Computed values

We ran r²SCAN on Ga$_3$Pd$_4$Ca$_2$Ge [P$\bar{4}$m2] and found that its hyperbolic bandwidth is 0.00 eV and its mean interband ε″ (800–2500 nm) is 45.
When Ba2AgZn4In3 [P-4m2] is calculated with r²SCAN, the hyperbolic bandwidth is 0.00 eV and the mean interband ε″ (800–2500 nm) is 35.
We ran r2SCAN+rVV10 on BiPdSr [I4$_1$md] and found that its hyperbolic bandwidth is 0.22 eV and its mean interband ε″ (800–2500 nm) is 17.
When Sn$_3$GaIr$_2$Sr$_2$ [Cm] is calculated with r²SCAN, the hyperbolic bandwidth is 0.00 eV and the mean interband ε″ (800–2500 nm) is 27.